Task: estimate the DFT-r2SCAN result for Ba2Mn2CuAlP4 (P42/nmc).
Answer: volume of the unit cell (Z = 2) 416.0 Å³

Q: What does DFT-PBEsol give for NbCoSi (R-3m)?
A: The volume of the unit cell (hexagonal axes) is 268.2 Å³ and the number of atoms in the cell is 18.

Task: estimate the DFT (LDA) result for InNi$_3$Zr$_3$Sb$_2$ (#44).
Answer: volume of the unit cell (18 atoms) 325.6 Å³

Q: What does DFT-r2SCAN give for Ti$_2$ZrScN$_4$ (#166)?
A: The volume of the unit cell (hexagonal axes) is 253.0 Å³ and the number of formula units Z is 3.

Task: estimate the DFT-PBEsol result for PtIrRaO$_6$ (#149) (remark: doubtful).
Answer: volume of the unit cell 139.7 Å³, number of formula units Z 1 and volume per atom 15.52 Å³

Task: estimate the r2SCAN+rVV10 result for Bi2O3 (Cmc21).
Answer: volume of the unit cell (Z = 4) 345.4 Å³

Task: estimate the PET-OMat-S (machine-learned potential) result for IrAg$_3$ (#221).
Answer: volume of the unit cell (4 atoms) 66.94 Å³ and volume per atom 16.73 Å³

Task: estimate the HSEsol result for L12 Co$_3$V.
Answer: volume of the unit cell 40.27 Å³, number of atoms in the cell 4 and volume per atom 10.07 Å³

Q: What does MACE-MPA-0 (machine-learned potential) give for Na3LiV4O12 (C2)?
A: The volume of the unit cell is 589.4 Å³, the number of formula units Z is 2 and the volume per atom is 14.73 Å³.

Task: estimate the Stillinger-Weber (force field) result for HgCdTe$_2$ (#156).
Answer: volume of the unit cell 135.4 Å³, number of atoms in the cell 4 and volume per atom 33.84 Å³

Q: What does PET-MAD-S 1.6 (machine-learned potential) give for Ti3Cu2 (I4/mmm)?
A: The volume of the unit cell (Z = 2) is 148.0 Å³ and the volume per atom is 14.80 Å³.

Task: estimate the DFT-r2SCAN result for Re$_2$TaSc (#225).
Answer: volume of the unit cell 262.7 Å³ and number of formula units Z 4